Calculated properties

1. CaB$_{2}$SnO$_{6}$ in No. 167: r2SCAN meta-GGA cell volume (hexagonal axes, 60 atoms) 665.9 Å³
2. HfTi$_{8}$ in No. 38: PET-MAD-S 1.6 (machine-learned potential) cell volume 318.4 Å³, number of formula units Z 2, volume per atom 17.69 Å³
3. Sr$_{2}$LaPaN$_{4}$ in No. 10: r2SCAN meta-GGA cell volume 142.0 Å³, number of formula units Z 1, volume per atom 17.75 Å³
4. AuInO$_{3}$ in No. 15: PET-MAD-S 1.6 (machine-learned potential) cell volume 267.7 Å³, number of atoms in the cell 20